Computed values

Task: estimate the r²SCAN result for Cd1 Hg4 S1 Te6 Zn2 in Cm, no. 8.
Answer: volume of the unit cell (28 atoms) 889.3 Å³ and volume per atom 31.76 Å³

Task: estimate the r²SCAN+rVV10 result for Ce2 Rb3 S6 Sc1 in C2/m, no. 12.
Answer: cell volume V 665.8 Å³, number of formula units Z 2 and volume per atom 27.74 Å³

Q: What does r²SCAN give for In3AlP4 in I-42m?
A: The unit-cell volume is 388.7 Å³ and the number of formula units Z is 2.

Task: estimate the r²SCANh result for O32 Pt1 Sn8 Zn15 in C2/m, no. 12.
Answer: cell volume V (112 atoms) 1300 Å³

Q: What does HSE give for Hf2 N1 Ti1 in P6_3/mmc, no. 194?
A: The unit-cell volume (8 atoms) is 129.3 Å³ and the volume per atom is 16.17 Å³.

Task: estimate the r²SCAN result for Ni1 Rh2 Zn1 in Cm, no. 8.
Answer: unit cell volume 102.6 Å³, number of formula units Z 2 and volume per atom 12.82 Å³

Q: What does PET-MAD-S 1.6 (machine-learned potential) give for Al4 Ir2 Rh1 in P2/m, no. 10?
A: The cell volume is 206.9 Å³ and the number of atoms in the cell is 14.

Task: estimate the GGA-PBE result for TbCoGa2Al2 in Cmcm.
Answer: volume of the conventional unit cell (24 atoms) 412.1 Å³